Formula & Space group & Theory & Conventional cell volume (5 atoms) [Å³] \\
\hline
AsNOTh$_2$ & P3m1, trigonal & SevenNet-0 (machine-learned potential) & 100.6 \\